Calculated properties

Task: estimate the DFT-r2SCAN result for CdZn2As2 (P42/nmc).
Answer: ρ 5.89 g/cm^3, energy above the lowest-energy combination of other phases 4 meV/atom and cohesive energy per atom 2.15 eV atom⁻¹

Task: estimate the r²SCAN+rVV10 result for Bi3AsTe3 (P2_1/m, No. 11).
Answer: ρ 7.70 g/cm^3, energy above the lowest-energy combination of other phases 73 meV/atom and cohesive energy per atom 2.73 eV atom⁻¹

Q: What does DFT-r2SCAN give for Mg3Nb2O8 (Cmce)?
A: The ρ is 4.12 g/cm^3, the energy above the lowest-energy combination of other phases is 46 meV/atom and the cohesive energy per atom is 6.09 eV atom⁻¹.

Q: What does DFT-r2SCAN give for CrB-type ScGa?
A: The ρ is 4.78 g/cm^3, the energy above the lowest-energy combination of other phases is -35 meV/atom, the cohesive energy per atom is 4.11 eV atom⁻¹ and the total density of states (TDOS) at E_F is 0.66 per eV per atom.